Calculated properties

At the r²SCAN level, tetragonal LaSr3O4 (I4/mmm, #139) shows a 555 nm reflectivity contrast between light polarizations of 4 points.

According to r²SCAN, hexagonal RhAlSr2O6 (P6_3/mmc, #194) has a 555 nm reflectivity contrast between light polarizations of 0 points.

According to r²SCAN, cubic SnBa2SbO6 (Fm-3m, #225) has a 555 nm reflectivity contrast between light polarizations of 0 points.